Computed values

Co4YGe (Cmmm) by DFT-r2SCAN => Y 4d projected DOS at the Fermi level (states/eV per Y atom) 0.36, Co 3d projected DOS at the Fermi level (states/eV per Co atom) 0.60, Ge 4s projected DOS at the Fermi level (states/eV per Ge atom) 0.024, Ge 4p projected DOS at the Fermi level (states/eV per Ge atom) 0.25
PdNi3Y4 (Pmm2) by DFT-r2SCAN => Y 4d projected DOS at the Fermi level (states/eV per Y atom) 0.79, Ni 3d projected DOS at the Fermi level (states/eV per Ni atom) 0.33, Pd 4d projected DOS at the Fermi level (states/eV per Pd atom) 0.11
Pt2Ir3La8 (P-1) by DFT-r2SCAN => La 5d projected DOS at the Fermi level (states/eV per La atom) 0.84, La 4f projected DOS at the Fermi level (states/eV per La atom) 0.078, Ir 5d projected DOS at the Fermi level (states/eV per Ir atom) 0.15, Pt 5d projected DOS at the Fermi level (states/eV per Pt atom) 0.098
Sc6Ni2Cu (Immm) by DFT-r2SCAN => Sc 3d projected DOS at the Fermi level (states/eV per Sc atom) 1.15, Ni 3d projected DOS at the Fermi level (states/eV per Ni atom) 0.31, Cu 3d projected DOS at the Fermi level (states/eV per Cu atom) 0.17
SrCo2AsP (I4mm) by DFT-r2SCAN => Sr 4d projected DOS at the Fermi level (states/eV per Sr atom) 0.32, Co 3d projected DOS at the Fermi level (states/eV per Co atom) 0.66, As 4s projected DOS at the Fermi level (states/eV per As atom) 0.024, As 4p projected DOS at the Fermi level (states/eV per As atom) 0.32, P 3p projected DOS at the Fermi level (states/eV per P atom) 0.31
PtNiPuU (F-43m) by DFT-r2SCAN => U 6d projected DOS at the Fermi level (states/eV per U atom) 0.23, U 5f projected DOS at the Fermi level (states/eV per U atom) 1.04, Pu 6d projected DOS at the Fermi level (states/eV per Pu atom) 0.26, Pu 5f projected DOS at the Fermi level (states/eV per Pu atom) 1.43, Ni 3d projected DOS at the Fermi level (states/eV per Ni atom) 0.18, Pt 5d projected DOS at the Fermi level (states/eV per Pt atom) 0.13
CuUAsN (P4/nmm) by DFT-r2SCAN => U 6d projected DOS at the Fermi level (states/eV per U atom) 0.070, U 5f projected DOS at the Fermi level (states/eV per U atom) 1.27, Cu 3d projected DOS at the Fermi level (states/eV per Cu atom) 0.055, As 4s projected DOS at the Fermi level (states/eV per As atom) 0.011, As 4p projected DOS at the Fermi level (states/eV per As atom) 0.13, N 2p projected DOS at the Fermi level (states/eV per N atom) 0.014
Al9Rh3Sc2 (C2/c) by DFT-r2SCAN => Sc 3d projected DOS at the Fermi level (states/eV per Sc atom) 0.73, Rh 4d projected DOS at the Fermi level (states/eV per Rh atom) 0.26, Al 3p projected DOS at the Fermi level (states/eV per Al atom) 0.22
Ti3Rh4In (Pmma) by DFT-r2SCAN => Ti 3d projected DOS at the Fermi level (states/eV per Ti atom) 1.15, Rh 4d projected DOS at the Fermi level (states/eV per Rh atom) 0.56, In 5s projected DOS at the Fermi level (states/eV per In atom) 0.026, In 5p projected DOS at the Fermi level (states/eV per In atom) 0.25
FeMn3Ta4 (Pmmm) by DFT-r2SCAN => Ta 5d projected DOS at the Fermi level (states/eV per Ta atom) 0.37, Mn 3d projected DOS at the Fermi level (states/eV per Mn atom) 0.29, Fe 3d projected DOS at the Fermi level (states/eV per Fe atom) 0.97
Al3Rh4Hf (R-3m) by DFT-r2SCAN => Hf 5d projected DOS at the Fermi level (states/eV per Hf atom) 0.44, Rh 4d projected DOS at the Fermi level (states/eV per Rh atom) 0.58, Al 3p projected DOS at the Fermi level (states/eV per Al atom) 0.25
BiZnTi6 (P-6m2) by DFT-r2SCAN => Ti 3d projected DOS at the Fermi level (states/eV per Ti atom) 0.65, Zn 3d projected DOS at the Fermi level (states/eV per Zn atom) 0.010, Bi 6s projected DOS at the Fermi level (states/eV per Bi atom) 0.006, Bi 6p projected DOS at the Fermi level (states/eV per Bi atom) 0.13
SnGa5Zn (P4/mmm) by DFT-r2SCAN => Zn 3d projected DOS at the Fermi level (states/eV per Zn atom) 0.013, Ga 4s projected DOS at the Fermi level (states/eV per Ga atom) 0.12, Ga 4p projected DOS at the Fermi level (states/eV per Ga atom) 0.25, Sn 5s projected DOS at the Fermi level (states/eV per Sn atom) 0.089, Sn 5p projected DOS at the Fermi level (states/eV per Sn atom) 0.38
Co5Sc2GeB2 (P4/mbm) by DFT-r2SCAN => Sc 3d projected DOS at the Fermi level (states/eV per Sc atom) 0.14, Co 3d projected DOS at the Fermi level (states/eV per Co atom) 0.34, Ge 4s projected DOS at the Fermi level (states/eV per Ge atom) 0.016, Ge 4p projected DOS at the Fermi level (states/eV per Ge atom) 0.12, B 2p projected DOS at the Fermi level (states/eV per B atom) 0.093
Pt4Ru5 (I4/mmm) by DFT-r2SCAN => Ru 4d projected DOS at the Fermi level (states/eV per Ru atom) 1.05, Pt 5d projected DOS at the Fermi level (states/eV per Pt atom) 0.46
SnAlZn2Ba (I4mm) by DFT-r2SCAN => Ba 5d projected DOS at the Fermi level (states/eV per Ba atom) 0.35, Zn 3d projected DOS at the Fermi level (states/eV per Zn atom) 0.012, Al 3p projected DOS at the Fermi level (states/eV per Al atom) 0.47, Sn 5s projected DOS at the Fermi level (states/eV per Sn atom) 0.026, Sn 5p projected DOS at the Fermi level (states/eV per Sn atom) 0.51
CrTiTe4 (C2/m) by r2SCAN+rVV10 => Cr 3d projected DOS at the Fermi level (states/eV per Cr atom) 0.26, Ti 3d projected DOS at the Fermi level (states/eV per Ti atom) 0.39, Te 5s projected DOS at the Fermi level (states/eV per Te atom) 0.007, Te 5p projected DOS at the Fermi level (states/eV per Te atom) 0.34
In8GaBi2 (Immm) by DFT-r2SCAN => In 5s projected DOS at the Fermi level (states/eV per In atom) 0.12, In 5p projected DOS at the Fermi level (states/eV per In atom) 0.28, Ga 4s projected DOS at the Fermi level (states/eV per Ga atom) 0.083, Ga 4p projected DOS at the Fermi level (states/eV per Ga atom) 0.40, Bi 6s projected DOS at the Fermi level (states/eV per Bi atom) 0.046, Bi 6p projected DOS at the Fermi level (states/eV per Bi atom) 0.41
Zn20Co2U (Fd-3m) by DFT-r2SCAN => U 6d projected DOS at the Fermi level (states/eV per U atom) 0.68, U 5f projected DOS at the Fermi level (states/eV per U atom) 1.69, Co 3d projected DOS at the Fermi level (states/eV per Co atom) 0.70, Zn 3d projected DOS at the Fermi level (states/eV per Zn atom) 0.006
GaIrRhV (I-4m2) by DFT-r2SCAN => V 3d projected DOS at the Fermi level (states/eV per V atom) 1.20, Rh 4d projected DOS at the Fermi level (states/eV per Rh atom) 0.40, Ir 5d projected DOS at the Fermi level (states/eV per Ir atom) 0.31, Ga 4s projected DOS at the Fermi level (states/eV per Ga atom) 0.015, Ga 4p projected DOS at the Fermi level (states/eV per Ga atom) 0.15
ZnRuY2 (P4/mmm) by DFT-r2SCAN => Y 4d projected DOS at the Fermi level (states/eV per Y atom) 0.65, Ru 4d projected DOS at the Fermi level (states/eV per Ru atom) 0.54, Zn 3d projected DOS at the Fermi level (states/eV per Zn atom) 0.017
PaCuRbTe4 (P2_1/m) by r2SCAN+rVV10 => Cu 3d projected DOS at the Fermi level (states/eV per Cu atom) 0.040, Pa 6d projected DOS at the Fermi level (states/eV per Pa atom) 0.041, Pa 5f projected DOS at the Fermi level (states/eV per Pa atom) 0.70, Te 5s projected DOS at the Fermi level (states/eV per Te atom) 0.004, Te 5p projected DOS at the Fermi level (states/eV per Te atom) 0.081
InNi2Pr2 (P4/mbm) by DFT-r2SCAN => Pr 5d projected DOS at the Fermi level (states/eV per Pr atom) 0.64, Ni 3d projected DOS at the Fermi level (states/eV per Ni atom) 0.45, In 5s projected DOS at the Fermi level (states/eV per In atom) 0.045, In 5p projected DOS at the Fermi level (states/eV per In atom) 0.62
PdNiHf (I4mm) by DFT-r2SCAN => Hf 5d projected DOS at the Fermi level (states/eV per Hf atom) 0.83, Ni 3d projected DOS at the Fermi level (states/eV per Ni atom) 0.49, Pd 4d projected DOS at the Fermi level (states/eV per Pd atom) 0.19